Simulation summary

RPA@PBEsol run on RhAu (space group P4/mmm) (remark: doubtful: it includes the strain energy of another functional's geometry) finished: mixing enthalpy (reference states: Au and Rh, both in space group Fm-3m) = 247.7 meV/atom
r²SCAN+rVV10 run on Cs2KTlO3 (space group C2/m) finished: effective hole mass along a direction tilted 3° from the normal to the a–b plane = 3.4 m0, hole eff. mass (3° from a) = 14 m0, hole eff. mass (b direction) = 31 m0